Simulation summary

Crystal & Space group & Functional & Result \\
\hline
LaPtNi$_{2}$Pd$_{2}$ & Cmmm & r2SCAN & unit cell volume (Z = 2) 200.9 Å³ \\
Ag$_{3}$FeV$_{2}$O$_{8}$ & C2/c & HSE06 & unit cell volume 732.5 Å³; number of atoms in the cell 56 \\